Calculated properties

We ran a dielectric-dependent hybrid+SOC on a β-Al0.75Ga1.25O3/β-Ga2O3 heterostructure, pseudomorphic on β-Al0.25In0.25Ga1.5O3(010) and found that its conduction band lineup (β-Ga2O3 measured from β-Al0.75Ga1.25O3) is -0.718 eV, its theoretical band gap of β-Al0.75Ga1.25O3 is 5.65 eV and its theoretical band gap of β-Ga2O3 is 4.92 eV.

We ran PET-MAD-S 1.6 (machine-learned potential) on CdHg5S2Se4 in P1, no. 1 (biaxial ε∥ = +1%, (001) plane) and found that its lowest ω_opt(Γ) (< 0 if imaginary) is 19.68 1/cm.

When a (210)-oriented surface of RuTa4 in I4/m, no. 87 is calculated with r²SCAN, the work function is 4.46 eV.

We ran r2SCAN+rVV10 with HSE06 band edges on I-42d CuInS2(110) with a Pnma GdGaO3(001) overlayer (remark: 4f levels left out) and found that its valence band lineup (GdGaO3 measured from CuInS2) is -2.38 eV and its conduction band lineup (GdGaO3 measured from CuInS2) is 2.25 eV.

We ran r²SCAN on MgGa2F6 in C2/c and found that its K0 is 31 GPa.

When Pb2SnS3 in Immm (+0.5% biaxial strain in the (010) plane) is calculated with PBEsol, the cell volume per atom is 25.2 A^3/atom.

We ran a hydrogen-like model (on r2SCAN+rVV10's band mass) on Be replacing B (Be_B) in AgBS2 in I-42d, no. 122 (remark: a hydrogen-like estimate) and found that its acceptor ionization energy ΔEA from the valence band edge is 0.14 eV and its trap depth of the deepest defect level, relative to the nearest band edge is 0.14 eV.

When Au4BaGa4 in P42/nmc, no. 137 is calculated with r²SCAN, the theoretical band gap Eg is 0.00 eV.

When Cu2MoO6 in P42/mnm is calculated with r2SCAN+U, the D_calc is 5.80 g/cm3 and the formation energy ΔEcp relative to the most competing phases is 116 meV atom⁻¹.

We ran r²SCAN on B4Pu in P4/mbm, no. 127 and found that its K0 is 180 GPa.

We ran PBEsol on CdMgO3Zn in P-3m1, no. 164 (under uniaxial strain of -3% in the [0001] direction, other dimensions fixed) (remark: without LO-TO splitting) and found that its highest optical phonon frequency at Γ is 604 1/cm.

We ran rev-vdW-DF2 on BaGaSi in P-6m2, no. 187 and found that its theoretical band gap Eg is 0.00 eV.

When O11Si4V2 in P-1, no. 2 is calculated with r2SCAN+U shifted to the HSE06 gap, the refractive index extrapolated to infinite wavelength is 1.73, the electronic dielectric constant is 2.99, the real refractive index (589 nm) is 1.75, the birefringence Δn at long wavelengths is 0.139, the refractive-index anisotropy at 589 nm is 0.156 and the Vd is 39.

When Ga3Hf3Mo2 in P63/mcm, no. 193 is calculated with r²SCAN, the ε″ (interband, 3 eV) is 16 and the ε″ (interband, 5 eV) is 9.5.

We ran r2SCAN+rVV10 on P-6m2 MoC(10-10) on Pm-3m ZrRh3(100) and found that its work of separation W_sep is 5.97 J/m², its shortest film–substrate distance is 2.07 Å and its junction contact potential is 0.87 eV.

We ran r²SCAN on the cadmium 3d core state in zinc-blende CdSe in F-43m, no. 216 (reference: cadmium, in space group 194) and found that its core-electron binding energy (CEBE) measured from the VB top is 404.23 eV, its chemical shift of the core level is -0.97 eV, its initial-state CLS is -1.97 eV and its final-state screening contribution to the chemical shift is 1.00 eV.

We ran r²SCAN on Cu2GaInO4 in P-3m1, no. 164 (calculated at 600 K) and found that its lattice thermal conductivity along the a axis is 4.6 W m⁻¹ K⁻¹, its b-direction phonon thermal conductivity kph is 4.6 W m⁻¹ K⁻¹ and its κL along c is 9.4 W m⁻¹ K⁻¹.

We ran r2SCAN+rVV10 on GeK2NpS4 in P2/m, no. 10 and found that its cell volume per atom is 25.2 A^3/atom.

We ran r²SCAN on Al4Ga3Zn in Imm2, no. 44 and found that its reflectivity at 450 nm is 88 %, its reflectivity at 550 nm is 88 %, its reflectivity at 633 nm is 89 % and its reflectivity at 650 nm is 88 %.

We ran r2SCAN+rVV10 with HSE06 band edges on Pnma SrCaSi(101) with a Pbcm CaNb2O4(010) overlayer and found that its valence band lineup (CaNb2O4 measured from SrCaSi) is -0.02 eV and its conduction band lineup (CaNb2O4 measured from SrCaSi) is 1.23 eV.

When I6InK2Na in R3, no. 146 is calculated with r2SCAN+rVV10, the In quadrupolar coupling constant CQ (absolute value) is 6.32 MHz and the In NQR frequency ν_NQR (highest line) is 1.05 MHz.

When a ZnSe0.0625Te0.9375/GaSb heterostructure, pseudomorphic on GaSb(110) is calculated with HSE06+SOC, the valence band lineup (ZnSe0.0625Te0.9375 measured from GaSb) is -0.798 eV, the theoretical band gap of ZnSe0.0625Te0.9375 is 1.829 eV and the theoretical band gap of GaSb is 0.593 eV.

We ran PBEsol on Al3InN5Sc in R3m, no. 160 (uniaxial strain ∥ [0001]: -2.4%) and found that its energy relative to the unstrained structure is 6.877 meV atom⁻¹ and its σ (uniaxial, tension positive) is -7.452 GPa.

We ran r²SCAN on a (021)-oriented surface of CuLa3 in Cmcm, no. 63 (La termination above LaCu) and found that its surface energy σ is 0.90 J/m².